Simulation summary

Q: What does r²SCAN give for CsCl-type CuBe?
A: The volume of the conventional unit cell is 19.10 Å³ and the number of atoms in the cell is 2.

Q: What does optB88-vdW give for AgAl2S4 (silver aluminum sulfide) (space group No. 111)?
A: The volume of the unit cell is 156.8 Å³ and the number of formula units Z is 1.